First-principles data

Formula & Space group & Case & Theory & Remark & Result \\
\hline
monoclinic C₃H₉ISn & P2₁/m & at 3 GPa & HSE06+D3(BJ) & without LO-TO splitting & highest zone-center phonon frequency 3232 cm⁻¹ \\
hexagonal niobium copper gallium carbide Nb₄CuGaC₂ & P6̄m2 & - & r²SCAN & - & states at the Fermi level 0.42 per eV per atom \\
triclinic Rb₂K₂Ag₂AsP & P1 & P1 order with 50% unlike pairs & HSE06 & doubtful: it includes the strain energy of another functional's geometry & energy relative to the Pm order 0.462 meV/atom \\
FrPu2Cl6 & C2/m & - & r²SCAN+rVV10 & - & calculated band gap 0.3 eV \\
cubic zirconium arsenide Zr₃As₄ & I4̄3d & - & SG4 & - & calculated band gap 0.0 eV \\
orthorhombic cesium cadmium tin selenide Cs₂CdSn₃Se₈ & P2₁2₁2₁ & Li_Cd, in the growth that favours it most & r²SCAN+rVV10 with HSE06 band edges & further charges may be stable & formation energy with Fermi level in mid gap 0.55 eV \\
Sc2Pd8Au & C2/m & - & r²SCAN & - & unscreened plasma energy of free electrons 4.25 eV; least unscreened plasma energy over polarisations 3.88 eV; lowest plasmon 8.62 eV; plasmonic quality −ε1/ε2 at 633 nm 0.11; sunlight absorbed by an opaque piece 40 %; daylight through a 10 nm film 22 % \\
La3RhSn3Ge2 & P-62m & - & r²SCAN & - & reflectance (450 nm) 52 %; reflectance (550 nm) 53 %; reflectance (633 nm) 49 %; reflectance (650 nm) 49 % \\
orthorhombic rhodium copper boride Rh₃CuB₂ & Ibam & - & r²SCAN & - & width of hyperbolic range 0.00 eV; mean interband ε2 from 800 to 2500 nm 36 \\
triclinic TeSe₃O & P1 & - & r²SCAN with spin–orbit coupling & The undoped crystal's own electrons and holes change the coefficient by 10 μV/K or more up to 10¹⁸ per cm³ at 900 K, and the second set's often at heavier doping and lower temperature too. Those values hang on the gap, and on giving electrons and holes the same relaxation time. r2SCAN usually makes a gap too narrow. HSE06 gives these bands a gap of 1.70 eV & undoped Seebeck coefficient (600 K) 334 μV/K; undoped Seebeck coefficient (900 K) 230 μV/K \\
triclinic Ag₂CuAsO₄ & P1 & - & HSE06 & doubtful: it includes the strain energy of another functional's geometry & formation energy -0.7 eV per atom \\
tetragonal silver copper aluminum sulfide AgCuAl₂S₄ & I4̄2m & - & r²SCAN & - & net magnetic moment 0.0 μB per atom \\